Task: estimate the HSE06 result for Gd2MoO6 (space group I-42m) (remark: other calculations of this phase find no net moment).
Answer: magnetic moment 14.00 μB/formula unit

Task: estimate the r2SCAN result for Cu3AuAl (space group P2_13, cubic).
Answer: magnetic moment 0.00 μB/formula unit

Task: estimate the r2SCAN+U+rVV10 result for CuMgTeSe3O10 (space group P-1, triclinic).
Answer: magnetic moment 0.00 μB/formula unit

Task: estimate the r2SCAN+rVV10 result for PbBiAs (space group P-3m1, trigonal).
Answer: magnetic moment 0.00 μB/formula unit